- SrGeSO₆ (space group P312, trigonal): SevenNet-l3i5+D3(BJ) (machine-learned potential) volume of the unit cell 107.3 Å³, number of atoms in the cell 9
- perovskite TiFeO₃ (space group Pnma, orthorhombic): GGA-PBEsol (remark: not the ground state) unit-cell volume 196.3 Å³, number of formula units Z 4
- Na₃GdBr₆ (space group P2₁/c, monoclinic): r2SCAN+rVV10 volume of the unit cell 578.8 Å³, number of atoms in the cell 20
- Heusler Co₂TiAl: optB86b-vdW unit cell volume (16 atoms) 194.2 Å³
- YbB₆ (space group Pm-3m, cubic): vdW-DF2 volume of the conventional unit cell 71.40 Å³, number of formula units Z 1
- InScTe₃ (space group Cm, monoclinic): PBE+D3(BJ) conventional cell volume (Z = 2) 298.2 Å³
- Sc₂AlF₉ (space group P-3m1, trigonal): r2SCAN+D3(BJ)-ATM conventional cell volume 175.1 Å³, number of formula units Z 1
- CaFeIn (space group P-62m, hexagonal): r²SCAN unit cell volume 206.8 Å³, number of formula units Z 3
- rock-salt ZnO (space group Fm-3m): SevenNet-l3i5+D3(BJ) (machine-learned potential) volume of the unit cell 79.67 Å³, number of atoms in the cell 8
- HgZnBiCl (space group P3m1, trigonal): GGA-PBE unit cell volume 136.2 Å³, number of atoms in the cell 4, volume per atom 34.05 Å³
- C₁₀H₈As₃O₆V (space group C2, monoclinic): r2SCAN+D3(BJ) cell volume (Z = 2) 722.2 Å³
- LaHBr₂ (space group P6₃/mmc, hexagonal): r2SCAN+D3(BJ) unit cell volume (Z = 2) 203.9 Å³
- antifluorite Na₂Se: PBE+D3 unit cell volume 314.1 Å³, number of formula units Z 4, volume per atom 26.18 Å³
- PbZn₂SeTe₂ (space group P3m1, trigonal): GGA-PBEsol volume of the conventional unit cell (6 atoms) 182.5 Å³
- Ga₃Sb₂As (space group I-4m2, tetragonal): GGA-PBEsol volume of the unit cell (Z = 2) 319.0 Å³, volume per atom 26.58 Å³
- La₃YCu₄S₄Te₄ (space group P1, triclinic): GGA-PBEsol unit-cell volume 354.3 Å³, number of atoms in the cell 16
- NiVCl₆ (space group R-3, rhombohedral): r2SCAN+rVV10 cell volume (hexagonal axes, 24 atoms) 480.0 Å³, volume per atom 20.00 Å³
- Mn₇Sn (space group I4/mmm, tetragonal): r²SCAN (remark: not the ground state; doubtful) cell volume V 246.3 Å³, number of atoms in the cell 16
- Mg8(IO3)(SO4)7F (space group Cm): r2SCAN0 unit cell volume (96 atoms) 1093 Å³
- Ca₂GaSiC₆ (space group P-6m2, hexagonal): r²SCAN unit-cell volume (Z = 1) 137.3 Å³
- Ge₆H₁₆O₄P₂ (space group P-1, triclinic): rVV10 volume of the conventional unit cell 373.0 Å³, number of atoms in the cell 28
- TaRh₂Cu (space group Pmmm, orthorhombic): MACE-MPA-0 (machine-learned potential) volume of the unit cell 58.50 Å³, number of formula units Z 1, volume per atom 14.63 Å³
- CdHgS2 (space group I-42d): PET-OMAD-S (machine-learned potential) unit cell volume (16 atoms) 400.2 Å³
- VW₂Ta₃C₆ (space group P-6, hexagonal): PET-OMAD-S (machine-learned potential) cell volume (12 atoms) 134.0 Å³
- SrSbBr (space group P21/m): r2SCAN+rVV10 volume of the unit cell (6 atoms) 181.0 Å³, volume per atom 30.17 Å³
- Sn₆O (space group P-31m, trigonal): PET-OMAD-S (machine-learned potential) cell volume (Z = 1) 163.0 Å³
- Mg₄RhPd₂Au (space group R-3m, rhombohedral): vdW-DF-cx unit cell volume (hexagonal axes, 24 atoms) 378.0 Å³
- WPd₂ (space group I4/mmm, tetragonal): r²SCAN unit cell volume (Z = 2) 90.18 Å³
- BaSrAgBi (space group F-43m, cubic): PET-OMAD-S (machine-learned potential) unit cell volume (16 atoms) 535.5 Å³, volume per atom 33.47 Å³
- KLiTaNbO6 (space group R3): GGA-PBE conventional cell volume (hexagonal axes) 390.0 Å³, number of atoms in the cell 30, volume per atom 13.00 Å³
- Au₆In₂Ag (space group C2/m, monoclinic): GGA-PBEsol volume of the unit cell 323.9 Å³, number of atoms in the cell 18
- InAsTe₂ (space group R3m, rhombohedral): r2SCAN+rVV10 volume of the conventional unit cell (hexagonal axes) 347.3 Å³, number of atoms in the cell 12, volume per atom 28.94 Å³